DFT results

compound	space group	method	electron-phonon coupling λ
BaCu2P2	I4/mmm	linear response in PBEsol	0.50